N<sub>2</sub>TaV (P321, No. 150); r2SCAN; conventional cell volume (Z = 3) 124.6 Å³; volume per atom 10.38 Å³
GePd<sub>4</sub>Si<sub>2</sub>SnZr<sub>4</sub> (Pm, No. 6); r2SCAN0; unit cell volume 230.5 Å³; number of atoms in the cell 12
EuInZn (Imm2, No. 44); HSE06; unit cell volume 317.2 Å³; number of formula units Z 4; volume per atom 26.43 Å³
Pa2PuS6 (C2/m); r2SCAN+rVV10; cell volume 500.2 Å³; number of formula units Z 2
BeHg<sub>4</sub>S<sub>2</sub>Se<sub>3</sub> (Imm2, No. 44); PBEsol; volume of the conventional unit cell 494.4 Å³; number of formula units Z 2
Cs<sub>2</sub>Pd<sub>3</sub>RhTe<sub>6</sub> (R-3m, No. 166); r2SCAN+rVV10; unit cell volume (hexagonal axes) 1158 Å³; number of formula units Z 3; volume per atom 32.18 Å³
AsCa<sub>2</sub>Li<sub>2</sub>Sb (P4mm, No. 99); PET-OMAD-S (machine-learned potential); conventional cell volume 172.6 Å³; number of formula units Z 1
LaMnNP (P4/nmm); PBEsol; volume of the unit cell 115.9 Å³; number of formula units Z 2
Ca<sub>3</sub>CdS<sub>3</sub>Se<sub>3</sub>Zn<sub>2</sub> (Cm, No. 8); PBEsol; cell volume 612.4 Å³; number of atoms in the cell 24; volume per atom 25.52 Å³
GaGe (I-4m2); PBEsol; cell volume V 73.08 Å³; number of atoms in the cell 4; volume per atom 18.27 Å³
ScGa2YN4 (Cmmm); PBEsol; unit cell volume (16 atoms) 182.3 Å³
Bi<sub>4</sub>CdIn<sub>4</sub>S (R3m, No. 160); r2SCAN; unit-cell volume (hexagonal axes, Z = 3) 1080 Å³; volume per atom 36.00 Å³
ordered HgS<sub>0.5</sub>Te<sub>0.5</sub> (P3m1, No. 156); PBEsol; volume of the conventional unit cell (12 atoms) 357.2 Å³; volume per atom 29.76 Å³
AlB<sub>2</sub>N<sub>3</sub> (Amm2, No. 38); r2SCAN+rVV10; unit cell volume (24 atoms) 237.7 Å³
Mo<sub>4</sub>S<sub>3</sub>Se<sub>3</sub>Te<sub>2</sub> (P3m1, No. 156); PBE+D3(BJ); volume of the unit cell (12 atoms) 236.4 Å³; volume per atom 19.70 Å³
HTeY (P-6m2, No. 187); r2SCAN+rVV10; unit cell volume 58.11 Å³; number of atoms in the cell 3